Simulation summary

With r2SCAN+rVV10, we obtain for Mg2Zn3CdSSe5 (P3m1) a conventional cell volume of 288.0 Å³ and a number of atoms in the cell of 12.
With r2SCAN, we obtain for orthorhombic Ra(XeF<sub>2</sub>)<sub>5</sub>(AsF<sub>6</sub>)<sub>2</sub> (Fmmm) a conventional cell volume (Z = 4) of 2278 Å³ and a volume per atom of 18.98 Å³.
With optB88-vdW, we obtain for rhombohedral WMo<sub>2</sub>Te<sub>6</sub> (R3m) a conventional cell volume (hexagonal axes) of 709.8 Å³ and a number of formula units Z of 3.
With SevenNet-l3i5 (machine-learned potential), we obtain for tetragonal Na<sub>2</sub>TiFCl<sub>4</sub> (P4/mmm) a conventional cell volume (8 atoms) of 187.8 Å³ and a volume per atom of 23.48 Å³.
Calculations on monoclinic Mg<sub>2</sub>Cd<sub>2</sub>ZnS<sub>5</sub> (Cm) with r2SCAN yield a conventional cell volume of 460.5 Å³ and a number of atoms in the cell of 20.
With PBEsol, we obtain for orthorhombic BeHgGe<sub>2</sub>As<sub>4</sub> (Ama2) a conventional cell volume of 714.0 Å³ and a number of atoms in the cell of 32.
With TM, we obtain for L12 VRh<sub>3</sub> a conventional cell volume (Z = 1) of 53.81 Å³.
With r2SCAN, we obtain for orthorhombic GeSi<sub>3</sub> (Pmn2<sub>1</sub>) a conventional cell volume of 166.5 Å³ and a number of atoms in the cell of 8.
Calculations on trigonal AsAl<sub>4</sub>B<sub>3</sub>N<sub>8</sub> (P3m1) with rev-vdW-DF2 yield a conventional cell volume (16 atoms) of 210.6 Å³.
With PBEsol, we obtain for orthorhombic Ca<sub>2</sub>MgWN<sub>4</sub> (Pmn2<sub>1</sub>) a conventional cell volume (16 atoms) of 242.7 Å³.
With PBEsol, we obtain for rhombohedral BaCaF<sub>2</sub>Cl<sub>2</sub> (R3m) a conventional cell volume (hexagonal axes) of 422.4 Å³ and a number of formula units Z of 3.
With PET-OMat-S (machine-learned potential), we obtain for Cs4SeTe (R-3m) a conventional cell volume (hexagonal axes) of 1011 Å³ and a number of formula units Z of 3.
With HSE06, we obtain for cubic PbNiO<sub>3</sub> (Pm-3m) a conventional cell volume of 53.64 Å³ and a number of atoms in the cell of 5.
Calculations on trigonal CsGeSbI<sub>6</sub> (P312) with vdW-DF2 (remark: doubtful: it relaxed to a cell whose proportions differ from the given one's by over 8%) yield a conventional cell volume of 437.6 Å³ and a number of formula units Z of 1.
Calculations on rhombohedral MgS<sub>2</sub>O<sub>6</sub> (R3) with optB88-vdW yield a conventional cell volume (hexagonal axes) of 358.5 Å³ and a number of formula units Z of 3.
With BEEF-vdW, we obtain for tetragonal YLuZnIn (I-4m2) a conventional cell volume (8 atoms) of 195.4 Å³.
With PBEsol, we obtain for monoclinic HfTi<sub>3</sub>Al<sub>8</sub> (Cm) a conventional cell volume of 385.6 Å³ and a number of formula units Z of 2.
With r2SCAN, we obtain for trigonal Cs<sub>3</sub>BiPa<sub>2</sub>O<sub>9</sub> (P-3m1) a conventional cell volume of 252.4 Å³ and a number of formula units Z of 1.
Calculations on tetragonal Pb<sub>2</sub>SSe (P4/mmm) with AM05 yield a conventional cell volume (4 atoms) of 109.5 Å³.
With PET-OMAD-S (machine-learned potential), we obtain for monoclinic BaSr<sub>3</sub>Ge<sub>2</sub>As<sub>4</sub> (P2<sub>1</sub>) a conventional cell volume of 556.0 Å³ and a number of formula units Z of 2.
With LDA, we obtain for trigonal Ca<sub>3</sub>P<sub>2</sub> (P-3m1) a conventional cell volume (5 atoms) of 120.6 Å³.
With PBEsol, we obtain for tetragonal La<sub>3</sub>Sc<sub>3</sub>In<sub>2</sub>C<sub>2</sub> (P-4m2) a conventional cell volume of 226.6 Å³ and a number of formula units Z of 1.
With MACE-MPA-0 (machine-learned potential), we obtain for orthorhombic WIrCo<sub>2</sub> (Cmcm) a conventional cell volume (Z = 4) of 203.5 Å³ and a volume per atom of 12.72 Å³.
With MS-B86bl, we obtain for tetragonal Mg<sub>2</sub>Pd<sub>5</sub>P<sub>2</sub> (P4/mmm) a conventional cell volume (9 atoms) of 137.3 Å³ and a volume per atom of 15.26 Å³.
With PBEsol, we obtain for tetragonal MgTa<sub>2</sub>O<sub>6</sub> (P4<sub>2</sub>/mnm) a conventional cell volume (Z = 2) of 205.3 Å³.
With r2SCAN, we obtain for tetragonal LaAg<sub>6</sub>Si<sub>2</sub> (P4/mmm) a conventional cell volume (Z = 1) of 168.7 Å³ and a volume per atom of 18.74 Å³.
With rSCAN, we obtain for trigonal ScTa (P-3m1) a conventional cell volume of 82.41 Å³ and a number of formula units Z of 2.
Calculations on B2 MgAg with PET-OMat-S (machine-learned potential) yield a conventional cell volume (Z = 1) of 37.06 Å³.
Calculations on monoclinic PbSi<sub>5</sub>Ge<sub>6</sub> (C2) with PBEsol yield a conventional cell volume of 542.2 Å³, a number of atoms in the cell of 24 and a volume per atom of 22.59 Å³.
With r2SCAN, we obtain for tetragonal Zr<sub>2</sub>AuIn<sub>2</sub> (P-4m2) a conventional cell volume of 1791 Å³ and a number of formula units Z of 16.
Calculations on rhombohedral HfTaMoS<sub>6</sub> (R3) with LDA (remark: doubtful) yield a conventional cell volume (hexagonal axes) of 486.1 Å³, a number of atoms in the cell of 27 and a volume per atom of 18.00 Å³.
Calculations on monoclinic Nb<sub>18</sub>N<sub>19</sub> (C2) with r2SCAN yield a conventional cell volume (Z = 2) of 817.0 Å³.